First-principles data

crystal, space group, functional, result
WVO5, I4mm, r²SCAN, unit-cell volume (14 atoms) 231.7 Å³
YZr2B6, P6/mmm, r²SCAN, unit-cell volume 97.56 Å³; number of formula units Z 1
GaO, Imm2, r²SCAN, unit-cell volume (Z = 4) 122.3 Å³
AlBN2, Pmc21, PBE, unit-cell volume (Z = 2) 65.44 Å³